DFT results

Ti8V [#139] by PBEsol => volume 16.1 Å³ per atom
BSH [#11] by rVV10 => calculated band gap 2.85 eV
Co11Ni4 [P42/mnm] by r2SCAN => nearest neighbours (Co–Co) 2.24 Å, nearest neighbours (Co–Ni) 2.31 Å
K2Cd2TeO6 [#12] by r2SCAN => mean Bader charge (K) 0.86 e, mean Bader charge (Cd) 1.28 e, mean Bader charge (Te) 3.32 e, mean Bader charge (O) -1.27 e
Rb2LiPuF6 [#225] by r2SCAN => electron density of states mass 26 m_e, effective density of conduction states at 300 K 3.3e+21 per cm³, distance to the next conduction band of its spin 0.00 eV, distance to the conduction bottom of the other spin 1.25 eV, hole density of states mass 35 m_e, effective density of valence states at 300 K 5.2e+21 per cm³
Ba2Ag4InGe3 [#115] by r2SCAN => states at the Fermi level per eV per atom of its element (Ba 5d) 0.51, states at the Fermi level per eV per atom of its element (Ag 4d) 0.095, states at the Fermi level per eV per atom of its element (In 5s) 0.084, states at the Fermi level per eV per atom of its element (In 5p) 0.56, states at the Fermi level per eV per atom of its element (Ge 4s) 0.033, states at the Fermi level per eV per atom of its element (Ge 4p) 0.71
Zr3Ti3CuSe2 [P-62m] by SevenNet-0 (machine-learned potential) => elastic constant C44 37.89 GPa, Poisson's ratio (Hill average) 0.418, longitudinal speed of sound in a polycrystal 4.482 km/s, transverse speed of sound in a polycrystal 1.684 km/s, elastic Debye temperature 217.6 K
Y5Ru2Bi [I4/mcm] by r2SCAN+rVV10 => volume 25.4 Å³ per atom